Calculated properties

formula & symmetry & method & result \\
\hline
Nb$_{4}$CN$_{3}$ & Pm & HISS+SOC & volume of the unit cell (Z = 1) 93.21 Å³ \\
WTiO$_{4}$ & Cmmm & PET-MAD-S 1.6 (machine-learned potential) & unit cell volume 129.4 Å³; number of formula units Z 2 \\
Cs$_{2}$CaMnBr$_{6}$ & P$\bar{3}$m1 & DFT-PBEsol & unit cell volume (Z = 1) 340.0 Å³ \\
Hf$_{5}$TiNi$_{4}$Zn$_{2}$ & I4/mmm & DFT-PBEsol & unit cell volume (24 atoms) 375.8 Å³ \\